Calculated properties

crystal & case & method & remark & highest power factor over relaxation time (300 K) [×10¹⁰ W/(m K² s)] & highest power factor over relaxation time (600 K) [×10¹⁰ W/(m K² s)] & highest power factor over relaxation time (900 K) [×10¹⁰ W/(m K² s)] \\
\hline
FeSi-type RuGe & conduction electrons & r²SCAN with spin–orbit coupling & The undoped crystal's own electrons and holes change the coefficient by 10 μV/K or more up to 10²⁰ per cm³ at 300 K, up to 10²¹ at 600 K and up to 10²¹ at 900 K, and the second set's often at heavier doping and lower temperature too. Those values hang on the gap, and on giving electrons and holes the same relaxation time. HSE06 gives these bands a gap of 0.52 eV & 44 & 43 & 19 \\